Calculated properties

| formula | space group | case | method | remark | result | observed |
|---|---|---|---|---|---|---|
| Dy on InAs(001) | - | - | r²SCAN with HSE06 band edges | this method failed a lab check: a barrier's change between two contacts on one III–V crystal; this method failed a lab check: a barrier's change between two nitrides or other such compounds on Si or Ge; 4f levels left out | Schottky barrier height for electrons -0.62 eV; Schottky barrier height for holes 0.87 eV | - |
| wurtzite GaN | P63mc | Ga on N's site, in the growth that favours it most | r²SCAN with HSE06 band edges | further charges may be stable | formation energy (EF = Eg/2) 5.75 eV | - |
| amorphous Al58Si37La5 oxynitride with 40% N | - | - | DFT (r2SCAN) | a learned potential made the glass | theoretical Eg including tail states 3.121 eV | - |
| Be2Ge2AsP3 | C2 | C on As's site, in the growth that favours it most | r²SCAN with HSE06 band edges | - | formation energy (EF = Eg/2) 1.88 eV | - |
| wurtzite AlN | P63mc | Be on Al's site next to S on N's site | DFT (r2SCAN) | - | lowest energy found relative to the nearest-neighbour configuration for defects 3.08 Å apart in charge state 0 1.02 eV; lowest energy found relative to the nearest-neighbour configuration for defects 3.64 Å apart in charge state 0 1.03 eV; lowest energy found relative to the nearest-neighbour configuration for defects 4.37 Å apart in charge state 0 0.95 eV | - |
| ZrGeTe | P4/nmm | - | DFT (r2SCAN) | - | D(EF) with spin-orbit interaction 0.22 per eV per atom | - |
| Cu2GaBSe4 | I-4 | - | DFT (r2SCAN) | - | single-crystal elastic constant C11 117 GPa; single-crystal elastic constant C12 60.7 GPa; single-crystal elastic constant C13 65.0 GPa; single-crystal elastic constant C33 117 GPa; single-crystal elastic constant C44 53.0 GPa; single-crystal elastic constant C66 53.0 GPa | - |
| Cu(001) on TiO2(110) (brookite structure) | - | - | r²SCAN+rVV10 | this method failed a lab check: a work of adhesion's change between two substrates | reversible work per unit area to separate the interface into two free surfaces 0.91 J/m²; adhesion energy Wad (capped at twice the metal's surface energy) 0.91 J/m²; Young's contact angle 123 ° | - |
| (210) Mn14CoGe surface | Pm-3m, no. 221 | - | DFT (r2SCAN) | - | E_surf 1.6 J/m² | - |
| (100) Pt8Al21 surface | I4_1/a, no. 88 | terminated by Al over Al and Al | DFT (r2SCAN) | - | work function φ 4.2 eV | - |
| Cd3Ga2GeO8 | Cm | neutral Cd vacancy (site 2 of 3), 28-atom cell, from the pure elements | SevenNet-l3i5 (machine-learned potential) | - | energy of formation 3.5 eV | - |
| monolayer BiOCl stacked on monolayer SbI3 | - | - | HSE06 with r²SCAN's spin-orbit shift | - | theoretical band gap Eg of SbI3 2.42 eV; theoretical band gap Eg of BiOCl 3.51 eV | - |
| ZrTiTe2 | P-6m2, no. 187 | superlattice with a 4 + 4 repeat | DFT (PBEsol) | - | power reflection coefficient at 589 nm 45.57 %; index of refraction at 589 nm 3.569; k (589 nm) 2.313; index of refraction at 193 nm 1.790; k (193 nm) 2.376 | - |
| K2ZrW3O12 | R-3m | - | DFT (r2SCAN) | - | modulus of the zirconium nuclear quadrupole coupling e²Qq/h 4.38 MHz; frequency of the uppermost Zr NQR line 1.31 MHz; principal EFG component Vzz at the W site -24.3 ×10²¹ V/m²; asymmetry parameter η of the W EFG tensor 0.53 | - |
| ZnTe | P6422 | - | r²SCAN+rVV10 | - | formation energy -0.4 eV per atom | ZnTe (F-43m): formation enthalpy -30 kcal/mol (298 K) |
| 4H-metallic silver | - | uniaxially strained by -2.4% along [11-20] | r²SCAN+D3(BJ) | doubtful | strain energy per atom 3.668 meV/atom | - |